| formula | space group | theory | isotropic average of the electronic dielectric tensor |
|---|---|---|---|
| AgGa₃As₂Se₂ | P-4m2 | DFT-r2SCAN | 9.89 |